r²SCAN predicts that V$_{12}$PdSi$_{3}$ (space group Pmmm) has a unit cell volume of 208.0 Å³, a number of atoms in the cell of 16 and a volume per atom of 13.00 Å³.
EAM (force field) gives PdPt$_{4}$Ni$_{3}$ (space group P4mm) a unit-cell volume (Z = 1) of 106.3 Å³.
GGA-PBE predicts that GeSi$_{3}$C$_{3}$Sn (space group Cm) has a volume of the conventional unit cell of 231.8 Å³ and a number of formula units Z of 2.
GGA-PBE gives KBa$_{2}$Cu$_{3}$As$_{3}$ (space group P-62m) a volume of the unit cell of 227.7 Å³, a number of atoms in the cell of 9 and a volume per atom of 25.30 Å³.
GGA-PBEsol predicts that ordered Hf$_{0.5}$Zr$_{0.5}$SiO$_{4}$ (space group Pm) has a volume of the unit cell (12 atoms) of 203.4 Å³.
GGA-PBEsol gives Ag$_{2}$Pd$_{4}$Al (space group P1) a conventional cell volume (7 atoms) of 104.7 Å³ and a volume per atom of 14.95 Å³.
MACE-MPA-0 (machine-learned potential) predicts that A-type Eu$_{2}$O$_{3}$ has a unit cell volume (5 atoms) of 75.24 Å³.
r2SCAN+rVV10 predicts that ordered K$_{0.5}$Na$_{0.5}$AsTeO$_{6}$ (space group P312) has a unit cell volume of 238.3 Å³ and a number of atoms in the cell of 18.
PET-OMat-S (machine-learned potential) gives Rb$_{4}$PCl (space group Pmn2$_{1}$) a cell volume V (Z = 2) of 515.0 Å³.
r²SCAN predicts that GdCr$_{2}$SbO$_{6}$ (space group Pc) has a volume of the unit cell of 227.8 Å³ and a number of atoms in the cell of 20.
r²SCAN predicts that In2Ga7Sn (space group Cmmm) has a cell volume V (20 atoms) of 439.8 Å³ and a volume per atom of 21.99 Å³.
r²SCAN gives In5SbAlN7 (space group R3m) a conventional cell volume (hexagonal axes, 42 atoms) of 522.0 Å³.